Computed values

When RaVHO2 (space group P4/mmm) is calculated with r2SCAN+U+rVV10, the theoretical density is 7.87 g/cm³ and the energy above the convex hull of competing phases is -41 meV/atom.